Simulation summary

Calculations on La$_3$Ge$_2$IBr$_2$ (C2/m) with r²SCAN+rVV10 yield a maximum plasma frequency of 2.91 eV and a ratio of the highest to the intermediate plasma energy ħω_p of 3.9.
Calculations on PrB$_4$C$_2$ (I4/mmm) with r²SCAN yield a G-modulus of 202 GPa and a modulus of elasticity of 469 GPa.
With r²SCAN+rVV10, we obtain for Na$_2$CoSe$_2$ (Ibam) a ρ of 3.89 g cm⁻³, a decomposition energy (negative if stable) of -2 meV per atom and a cohesion energy of 3.42 eV/atom.
Calculations on Li3Au3GeBi2 (Imm2) with r²SCAN, for the best-conducting or the mean polarisation yield a lowest plasmon energy for the most conductive or the average polarisation of 2.67 eV.
With the free ion's multiplets, we obtain for Eu$_3$BO$_6$ (Cmc2$_1$) an effective paramagnetic moment μ$_{eff}$ of the isolated f-electron ion at 300 K of 3.1 Bohr magnetons.
With PBE, we obtain for the (010) face of vanadium(IV) oxide (VO$_2$) (Pnma) (5.8 Å film) a surface energy of 0.20 J m-2.
Calculations on Be$_2$ZrF$_8$ (I-4) with HSE06 yield a computed energy band gap of 8.04 eV.
Calculations on Mo$_3$B (Cmcm) with r²SCAN yield a bulk modulus B$_0$ of 287 GPa.
With r²SCAN, we obtain for AcAl$_{11}$SiO$_{17}$N$_2$ (P6$_3$mc) a net spin moment of 0.00 Bohr magnetons per atom.
Calculations on the (010) surface of In2O3 (Pbcn) (11.2 Å film) with PBE yield a surface electron affinity of 6.14 eV. In the lab, In2O3 (Ia-3) shows a surface electron affinity of 4.45 eV.
Calculations on BaCeCl$_6$ (R-3) with r²SCAN yield an average volume per atom of 33.7 A^3/atom.
Calculations on MgZn$_5$O$_6$ (Cm) with r²SCAN yield a net spin moment of 0.00 Bohr magnetons per atom.
With PBEsol, we obtain for CsKAgSbCl$_6$ (F-43m) an electron effective mass m* of 0.35 m0.
Calculations on PbN2S2 (P212121) with HSE06 yield a computed direct gap E$_g$^dir of 1.82 eV.
With HSEsol, we obtain for Ba5Al16S29 (P1) a computed direct gap E$_g$^dir of 3.22 eV, a ρ of 2.95 g cm⁻³ and a decomposition energy (negative if stable) of 69 meV per atom.
With HSE06@PBE, we obtain for a sheet of SnS2 (two layers, parallel, S over S) a computed lowest direct band-gap energy E$_{dir}$ of 2.562 eV.
Calculations on B1 caesium iodide with r²SCAN yield a ρ of 3.65 g cm⁻³ and a cohesion energy of 2.74 eV/atom. In the lab, CsI (CsCl type, Pm-3m) shows a density of 4.51 g/cm³. In the lab, CsI (bcc, Pm-3m) shows a cohesive energy of 2.67 eV per atom.
Calculations on CdPbBi2 (R-3m) with r²SCAN+rVV10 yield a net spin moment of 0.00 Bohr magnetons per atom.
With r²SCAN+rVV10, we obtain for ThTe$_2$I$_2$ (C2/m) a computed energy band gap of 0.99 eV.
With r²SCAN+D4, we obtain for MoNCl (Pmmn) a net spin moment of 0.00 Bohr magnetons per atom.
Calculations on Mn$_2$FeBe$_3$ (P6$_3$/mmc) with r²SCAN yield an E$_{form}$ of -0.09 eV/atom.
With a study of an altermagnet's splitting in HSE06 (with r²SCAN+rVV10's k-mesh correction), we obtain for V$_2$SI$_2$ (I4mm) (remark: from a coarse k-mesh) an average altermagnetic splitting ⟨ΔE⟩ from HSE06 of 0.332 eV.
Calculations on PaO(IO$_4$) (P2$_1$2$_1$2$_1$) with r²SCAN yield a net spin moment of 0.00 Bohr magnetons per atom.
With GW (G0W0@PBE), we obtain for GeSi$_3$ (P-4m2) a computed energy band gap of 0.84 eV.
With r²SCAN, we obtain for NaVN$_2$ (R-3m) an average volume per atom of 10.2 A^3/atom.
With PBE, we obtain for Ag$_2$MgF$_4$ (Pbam) a computed direct gap E$_g$^dir of 1.27 eV.
With PBEsol+DMFT at 600 K, we obtain for Mn2O3 (R-3) (double counting: following, kelvin: 600) a smaller of the magnetic-ion shares of the valence and conduction band edge states in DMFT, taken as 0 when no gap exists or a wide band sets it of 51 %.
With r²SCAN, we obtain for Ba$_2$TaAg$_3$P$_4$ (P4$_2$/nnm) a ρ of 6.42 g cm⁻³, a decomposition energy (negative if stable) of 15 meV per atom, a cohesion energy of 4.17 eV/atom and a DOS at E$_F$ of 0.01 per eV per atom.
Calculations on Zn5S4Se (Imm2) with r²SCAN yield an average volume per atom of 20.1 A^3/atom.
With optB86b-vdW, we obtain for BaPdP (P-6m2) an average volume per atom of 24.0 A^3/atom.
Calculations on MnFe$_4$F$_{15}$ (C2) with a study of an altermagnet's splitting in HSE06 (with r²SCAN+U's k-mesh correction) (remark: from a coarse k-mesh) yield an average altermagnetic splitting ⟨ΔE⟩ from HSE06 of 0.106 eV.
With PET-OMat-S (machine-learned potential), we obtain for TiRuPtSi$_2$ (I-4m2) (on the lattice of ZrRuPtSi2) (remark: without LO-TO splitting) a highest Γ-point phonon frequency of 521 cm^-1.